DFT results

We ran HSE06 on Ta₂SbS₁₀ (P2₁2₁2) and found that its assured hole DOS mass mdh calculated with the HSE06 hybrid functional is 6.34 mₑ and its average effective mass of holes parallel to the layers from HSE06 is 3.13 mₑ.